Calculated properties

compound, symmetry, system, method, remark, result
Sr2Pd2Cu15, R-3m, -, r²SCAN, -, colour CIELAB (L*) 81; colour CIELAB (a*) 2; colour CIELAB (b*) 4; colour CIELAB (C*) 4
alpha-Al2O3, R-3c, Y on Al's site next to a vacancy of O, HSE06, -, net spin moment (charge +2) 0 μB; net spin moment (charge +1) 1 μB; net spin moment (charge 0) 0 μB; net spin moment (charge -1) 1 μB
BaCu2SiSeS3, P1, -, r²SCAN, signs depend on the cell's orientation, Pockels coefficient (r13) 1.08 pm/V; Pockels coefficient (r11) -1.05 pm/V; Pockels coefficient (r23) -0.85 pm/V; Pockels coefficient (r63) 0.62 pm/V; Pockels coefficient (r41) 0.51 pm/V; Pockels coefficient (r12) -0.50 pm/V
Ba2PdPt3Zn4, P-4m2, -, r²SCAN, -, reflectance (450 nm) 49 %; reflectance (550 nm) 50 %; reflectance (633 nm) 60 %; reflectance (650 nm) 61 %